First-principles data

Rb2SrCuF6 [I4/mmm, no. 139]
functional: DFT-HSE06
maximum absolute site-projected moment within Cu spheres: 0.84 μ_B

Ag7InF12 [R-3]
functional: DFT-HSE06
maximum absolute site-projected moment within Ag spheres: 0.21 μ_B
maximum absolute site-projected moment within F spheres: 0.11 μ_B

CuPdTeO6 [C2/c]
functional: DFT-HSE06
maximum absolute site-projected moment within Cu spheres: 0.80 μ_B

Na2Ag2CuCl6 [C2/m, no. 12]
functional: DFT-HSE06
maximum absolute site-projected moment within Cu spheres: 0.68 μ_B